Tl2TeS4 (C2/m) by DD-r²SCANH with spin-orbit coupling => DD-r2SCANH minimum direct gap minus fundamental gap 0.45 eV
Bi12Ir4Sr (Im-3) by r²SCAN+rVV10 => heat of formation -0.17 eV per atom